Computed values

According to PET-OMat, quasi-harmonic to first order, at constant pressure, on a structure that the potential relaxed and DFT didn't, TbW₂Si₂C [P4/mmm, tetragonal] has a heat capacity at constant pressure at 300 K by a learned potential of 130.8 J/(mol K). At the a learned potential, quasi-harmonic to first order, at constant pressure, on a structure that the potential relaxed and DFT didn't level, Ho₂AlSn₂ [P4/mbm, tetragonal] shows a heat capacity at constant pressure at 300 K by a learned potential of 125.0 J/(mol K). At the a learned potential, quasi-harmonic to first order, at constant pressure, on a structure that the potential relaxed and DFT didn't level, Mn₂Co₃B₄ [Immm, orthorhombic] shows a heat capacity at constant pressure at 300 K by a learned potential of 170.1 J/(mol K). At the a learned potential, quasi-harmonic to first order, at constant pressure, on a structure that the potential relaxed and DFT didn't level, BaPd₅P₃ [Cmcm, orthorhombic] shows a heat capacity at constant pressure at 300 K by a learned potential of 215.1 J/(mol K). According to PET-OMAD, quasi-harmonic to first order, at constant pressure (on a structure that the potential relaxed and DFT didn't), MoSbO₅F [Cc, monoclinic] has a heat capacity at constant pressure at 300 K by a learned potential of 149.6 J/(mol K). At the a learned potential, quasi-harmonic to first order, at constant pressure, on a structure that the potential relaxed and DFT didn't level, AgZnAl [Pnma] shows a heat capacity at constant pressure at 300 K by a learned potential of 74.7 J/(mol K). At the a learned potential, quasi-harmonic to first order, at constant pressure, on a structure that the potential relaxed and DFT didn't level, Nb₃Te₄ [P6₃/m, hexagonal] shows a heat capacity at constant pressure at 300 K by a learned potential of 168.0 J/(mol K). According to a learned potential, quasi-harmonic to first order, at constant pressure, on a structure that the potential relaxed and DFT didn't, MgCu₄Zn₈ [I4/mmm, tetragonal] has a heat capacity at constant pressure at 300 K by a learned potential of 322 J/(mol K). At the a learned potential, quasi-harmonic to first order, at constant pressure, on a structure that the potential relaxed and DFT didn't level, LuIr₂In [Fm3̄m, cubic] shows a heat capacity at constant pressure at 300 K by a learned potential of 97.6 J/(mol K). At the a learned potential, quasi-harmonic to first order, at constant pressure, on a structure that the potential relaxed and DFT didn't level, MoFe₂B₂ [Pmc2₁, orthorhombic] shows a heat capacity at constant pressure at 300 K by a learned potential of 98.5 J/(mol K). According to a learned potential, quasi-harmonic to first order, at constant pressure, on a structure that the potential relaxed and DFT didn't, TaIrSi [Pnma, orthorhombic] has a heat capacity at constant pressure at 300 K by a learned potential of 67.2 J/(mol K). At the a learned potential, quasi-harmonic to first order, at constant pressure, on a structure that the potential relaxed and DFT didn't level, Li₄MnZr₂Br₁₂ [Cmmm, orthorhombic] shows a heat capacity at constant pressure at 300 K by a learned potential of 475 J/(mol K). According to a learned potential, quasi-harmonic to first order, at constant pressure, on a structure that the potential relaxed and DFT didn't, LuMnC₂ [Pnma, orthorhombic] has a heat capacity at constant pressure at 300 K by a learned potential of 78.8 J/(mol K). At the PET-MAD, quasi-harmonic to first order, at constant pressure, on a structure that the potential relaxed and DFT didn't level, Lu₂Ni₃B₆ [Cmmm, orthorhombic] shows a heat capacity at constant pressure at 300 K by a learned potential of 214 J/(mol K). At the a learned potential, quasi-harmonic to first order, at constant pressure, on a structure that the potential relaxed and DFT didn't level, MgGe2F6 [C2/c] shows a heat capacity at constant pressure at 300 K by a learned potential of 189.9 J/(mol K). According to a learned potential, quasi-harmonic to first order, at constant pressure, on a structure that the potential relaxed and DFT didn't, zinc-blende MgSe [F-43m] has a heat capacity at constant pressure at 300 K by a learned potential of 45.8 J/(mol K). Experiment gives MgSe (rock salt, Fm-3m) a heat capacity of 47.98 J/(mol K) (298 K). According to PET-OMat, quasi-harmonic to first order, at constant pressure, on a structure that the potential relaxed and DFT didn't, MgNi2O4 [P2/m] has a heat capacity at constant pressure at 300 K by a learned potential of 130.2 J/(mol K). At the a learned potential, quasi-harmonic to first order, at constant pressure, on a structure that the potential relaxed and DFT didn't level, Be(CN)₂ [P4̄3m, cubic] shows a heat capacity at constant pressure at 300 K by a learned potential of 79.5 J/(mol K). According to PET-OMat, quasi-harmonic to first order, at constant pressure (on a structure that the potential relaxed and DFT didn't), MnWO3F3 [P1] has a heat capacity at constant pressure at 300 K by a learned potential of 159.2 J/(mol K). At the PET-OMat, quasi-harmonic to first order, at constant pressure (on a structure that the potential relaxed and DFT didn't) level, DyTaN2 [P63/mmc] shows a heat capacity at constant pressure at 300 K by a learned potential of 78.8 J/(mol K). At the a learned potential, quasi-harmonic to first order, at constant pressure, on a structure that the potential relaxed and DFT didn't level, α-calcium difluoride (CaF2) shows a heat capacity at constant pressure at 300 K by a learned potential of 66.9 J/(mol K). In the lab, it shows a heat capacity of 66.9 J/(mol K) (fluorite, 298 K). At the a learned potential, quasi-harmonic to first order, at constant pressure, on a structure that the potential relaxed and DFT didn't level, Na₂Mo₃As₃ [P6̄m2, hexagonal] shows a heat capacity at constant pressure at 300 K by a learned potential of 192.8 J/(mol K). According to PET-OMAD, quasi-harmonic to first order, at constant pressure (on a structure that the potential relaxed and DFT didn't), tantalum orthoborate (TaBO₄) [I4₁/amd, tetragonal] has a heat capacity at constant pressure at 300 K by a learned potential of 91.8 J/(mol K). At the PET-OMAD, quasi-harmonic to first order, at constant pressure, on a structure that the potential relaxed and DFT didn't level, CaHgSn [P6̄2m, hexagonal] shows a heat capacity at constant pressure at 300 K by a learned potential of 77.1 J/(mol K).